Computed values

| Crystal | Symmetry | System | Method | Remark | Result |
|---|---|---|---|---|---|
| WMoO6 | - | sheet, +0.8% biaxial strain in its plane | HSE06 | doubtful | electron affinity (EA) 6.43 eV |
| SrMoAsO6 | P312 | (10-10) surface plane, terminated by As over 2 O, from the bulk band edges | HSE06 | - | surface electron affinity (EA) 3.70 eV |
| Cd2GeSiAs4 | I-4 | (001) surface plane, terminated by a half-occupied layer of CdGe over 2 As, from the bulk band edges | r2SCAN+rVV10 | - | surface electron affinity (EA) 4.21 eV |
| scandium rhodium oxide (ScRhO3) | P2_1/c | (010) surface plane, terminated by a half-occupied layer of O over O and 2 Rh, from the bulk band edges | HSE06 | - | surface electron affinity (EA) 3.27 eV |